First-principles data

Formula, Space group, Functional, Result
MoNiP2 (molybdenum nickel phosphide), P63/mmc, DFT-r2SCAN, electron–phonon coupling constant λ 0.25; Σλ_ν/λ for the three lowest phonon branches (ν = 1–3) 33 %; superconducting transition temperature 0.00 K; anisotropic T_c 0.00 K; phonon-enhanced Sommerfeld coefficient 3.1 mJ/(K² mol of formula units); electronic density of states N(E_F) for both spin directions 0.26 per eV per atom
Zr5ZnSb3 (zirconium zinc antimonide), P63/mcm, DFT-r2SCAN, electron–phonon coupling constant λ 0.24; Σλ_ν/λ for the three lowest phonon branches (ν = 1–3) 7 %; superconducting transition temperature 0.00 K; anisotropic T_c 0.00 K; phonon-enhanced Sommerfeld coefficient 10 mJ/(K² mol of formula units); electronic density of states N(E_F) for both spin directions 0.39 per eV per atom
SrYPt2As2 (strontium yttrium platinum arsenide), P63/mmc, PBEsol + SOC, electron–phonon coupling constant λ 0.47; Σλ_ν/λ for the three lowest phonon branches (ν = 1–3) 13 %; superconducting transition temperature 0.56 K; anisotropic T_c 0.61 K; McMillan superconducting critical temperature 0.64 K; critical temperature T_c estimated with the Allen–Dynes equation 0.65 K
Ba-Pd-In compound BaPdIn6, P4/mmm, DFT-r2SCAN, electron–phonon coupling constant λ 0.38; Σλ_ν/λ for the three lowest phonon branches (ν = 1–3) 22 %; superconducting transition temperature 0.00 K; anisotropic T_c 0.10 K; phonon-enhanced Sommerfeld coefficient 7.9 mJ/(K² mol of formula units); electronic density of states N(E_F) for both spin directions 0.31 per eV per atom